Calculated properties

WCoP2 (tungsten cobalt phosphide) (space group P63/mmc) was studied in PBE, where its total magnetic moment per atom equals 0.0 μ_B/atom. BeWO4 (space group F-43m) was studied in PBEsol, where its calculated bandgap energy equals 4.6 eV. rock-salt NaBr (space group Fm-3m) (at 6 GPa) was studied in PBE, where its conduction-band effective mass equals 0.30 mₑ. Within rev-vdW-DF2, chalcopyrite ZnGeAs2 is found to have an E_form of -0.2 eV/atom. When it is measured, the formation enthalpy is -73.2 kJ/mol.